We ran r²SCAN+rVV10 on monolayer α-In2Se3 (tetrahedral In down) on IrTe2 and found that its change of vacuum level on adding the sheet is 1.191 eV.